According to r2SCAN+rVV10, Sb(0001) on Al-ended V2AlC(0001) (211 MAX structure) has a W_sep of 0.900 J/m2, a work of adhesion (capped at twice the metal surface energy) of 0.601 J/m2, a wetting angle θ of 0 deg and an interface distance d_int of 2.42 Å.

According to r2SCAN+rVV10, monoclinic C₆H₂PO₂F₅ in P2₁ has a conduction-band effective mass of 5.90 mₑ.

At the HSE06 level, Cs2KTbCl6 in Fm-3m shows a maximum local spin moment of 5.886 μB.

At the r2SCAN level, monoclinic BaAg₂TiF₈ in P2/m (at 2 GPa) shows a lowest ω_opt(Γ) (< 0 if imaginary) of 46.12 1/cm, a one-third of the trace of the high-frequency dielectric tensor of 2.848 and an orientationally averaged refractive index in the long-wavelength limit of 1.688.

According to TM, trigonal TiHfSSe₃ in P3m1 (at 0.5 GPa) has a D(E) averaged from about 0.2 eV below to about 0.2 eV above EF of 0.132 states/eV per atom.

At the N12 level, orthorhombic ZnHg₃Se₄ in Amm2 shows a lowest ω_opt(Γ) (< 0 if imaginary) of 18.20 1/cm.

According to r2SCAN+rVV10, tetragonal Ag₂MgGeS₄ in I4̄ has a ρ_calc of 4.15 g/cc, a signed distance to the hull of all other phases (positive above) of 18 meV per atom and a cohesive energy (E_coh) of 3.70 eV/atom.

According to r2SCAN, orthorhombic elemental uranium has a ħω_p (intraband, unscreened) of 5.74 eV, a minimum Drude plasma frequency over polarization directions of 5.55 eV, a lowest bulk plasmon energy of 14.91 eV, a −ε1/ε2 at 633 nm of 0.15, a solar absorptance at zero transmittance of 29 % and a visible light transmission (VLT) through a 10 nm film of 8 %.

At the HSE06 level, the Va_S defect in monoclinic Zn₃Se₂S in Cc shows a (2+/0) transition level above the valence band of 1.41 eV, a (2+/0) transition level below the conduction band of 1.26 eV, a (0/2−) transition level above the valence band of 2.52 eV and a (0/2−) transition level below the conduction band of 0.15 eV.

According to r2SCAN, orthorhombic scandium orthoniobate in Cmmm has a modulus of rigidity of 97.9 GPa, a modulus of elasticity in tension of 253 GPa, a negative ratio of transverse to axial strain of 0.29, a ρ_calc of 4.71 g/cc, a bulk modulus −V(∂P/∂V) of 196 GPa and a universal anisotropy index (5G_V/GR + KV/KR − 6) of 2.1.

According to r2SCAN+SOC, monoclinic CsAgAlF₆ in C2 has a heat of formation of -2.8 eV/atom.

At the r2SCAN level, the Cl_O defect in AlO glass (atomic ratio Al:O = 40:60) (mean over sites, Fermi level at the valence band's top, against Cl2 molecules and O2 molecules) (remark: the same calculation in HSE06 failed its lab check; a learned potential made the glass) shows a ΔEf (charge state +1) of 1.32 eV, a ΔEf (charge state 0) of 5.50 eV and a ΔEf (charge state -1) of 9.21 eV.

At the r2SCAN shifted to the HSE06 gap level, rhombohedral Mg₂ZnMoO₆ in R3 shows an index of refraction at 589 nm for light polarized perpendicular to the c-axis of 2.24 and a refractive index along the c axis at 589 nm of 2.05.

According to MACE-MPA-0 (machine-learned potential), tetragonal PdPtSn₄ in P4/mmm has a lowest ω_opt(Γ) (< 0 if imaginary) of 61.34 1/cm.

According to r2SCAN, tetragonal La₅In₂Sb in I4/mcm has a heat of formation of -0.7 eV/atom.

According to r2SCAN+rVV10, monoclinic Rb₃KAg₂P₂ in Pm has an energy separation between the two highest valence bands of 0.23 eV.

At the r2SCAN level, monoclinic Al₂InSe₂S₂ in Cm shows a ρ_calc of 4.494 g/cc, an avg. NN distance rNN of 2.523 Å, a unit cell dimension a of 12.03 Å, a cell length b of 3.656 Å, a cell length c of 6.666 Å and a β (conventional cell) of 99.69 deg.

According to DD-RSH-CAM, interstitial Cu in alpha-KHF2 in I4/mcm (remark: further charges may be stable) has a (0/1−) acceptor level above the valence band of 11.12 eV and a (0/1−) acceptor level below the conduction band of 2.91 eV.

At the HSE06 level, the Va_O defect in monoclinic Lu₂WO₆ in P2/c (site 4g at 0.35 0.03 0.07) (remark: further charges may be stable) shows a (2+/1+) double donor level above the valence band of 3.61 eV, a (2+/1+) double donor level below the conduction band of 1.10 eV, a (1+/0) donor level above the valence band of 3.79 eV and a (1+/0) donor level below the conduction band of 0.92 eV.

At the HSE06 + SOC level, YBiSe3 in P21/m shows a Seebeck coefficient S of the undoped material in its most conductive direction at 600 K of 183 μV K⁻¹, a Seebeck coefficient S of the undoped material in its most conductive direction at 900 K of 96 μV K⁻¹, a S (undoped, second-best conducting axis, 600 K) of -485 μV K⁻¹, a S (undoped, second-best conducting axis, 900 K) of -340 μV K⁻¹, an undoped Seebeck coefficient along the third-best conducting direction at 600 K of 301 μV K⁻¹ and an undoped Seebeck coefficient along the third-best conducting direction at 900 K of 326 μV K⁻¹.

At the r2SCAN+U level, monoclinic Rb₂PbPuBr₈ in P2/m shows a mean atoms-in-molecules (AIM) basin volume for Rb of 29.9 Å^3, a mean atoms-in-molecules (AIM) basin volume for Pb of 26.8 Å^3, a mean atoms-in-molecules (AIM) basin volume for Pu of 19.4 Å^3 and a mean atoms-in-molecules (AIM) basin volume for Br of 43.9 Å^3.

At the r2SCAN+rVV10 level, an orthorhombic Sr₂Nb₂O₇ (010)/tetragonal CuGaSe₂ (101) junction, fit 2 shows a W_sep of 0.338 J/m2, a shortest interfacial contact distance of 1.96 Å and a dipole-induced potential shift at the interface of -0.397 eV.

According to r2SCAN+U, AgNiCoF6 in C2/c has a net magnetic moment μ of 0.0 μB per atom.

According to r2SCAN+rVV10, KPdScCl6 in P312 has a hole effective mass mh* in the (001) plane of 9.9 mₑ.

At the SevenNet-0 (machine-learned potential) level, trigonal In₂Ga₂As₃Sb in P3m1 (at 1 GPa) shows a mean atomic volume of 28 Å3/atom.

At the TPSS level, tetragonal TiAl₂Si in I4̄m2 (on the lattice of ZrAl2Si) shows a D(E) averaged from about 0.2 eV below to about 0.2 eV above EF of 0.296 states/eV per atom and an average Fermi velocity of 2.871 10⁵ m/s.

At the r2SCAN+rVV10 level, tetragonal SiSb₄ in I4₁/a shows a ρ_calc of 5.71 g/cc, a signed distance to the hull of all other phases (positive above) of 373 meV per atom, a cohesive energy (E_coh) of 2.83 eV/atom and an electronic DOS g(EF) of 0.34 per eV per atom.

According to r2SCAN, N on O's site next to N on O's site in cubic Sc2O3 in Ia-3 (remark: the host may rearrange around N_O–N_O(+4)) has an E_bind for N_O[2+] + N_O[2+] -> (N_O-N_O)[4+] (positive = bound) of 3.04 eV.

According to r2SCAN, tetragonal ScPtCuAu in I4̄m2 has a (ρλ)_max (worst transport axis) of 18.9 ×10⁻¹⁶ Ω m².

At the r2SCAN level, Se on P's site next to Si on In's site in zinc-blende InP in F-43m shows a lowest energy found relative to the nearest-neighbour configuration for defects 4.9 Å apart in charge state +2 of -0.36 eV.

At the r2SCAN with HSE06 band edges level, the Al_Sn defect in cubic Mg₆SnO₈ in Fm3̄m (in the growth that favours it most) (remark: further charges may be stable; The perfect crystal gains by a distortion that a defect or a carrier set off in another calculation, so it is probably unstable at 0 K, and these numbers are for the undistorted form) shows a formation energy (charge -1, Fermi level at VBM) of 2.23 eV.

At the r2SCAN level, CrB-type tantalum monoboride shows a N(EF) of 0.20 per eV per atom.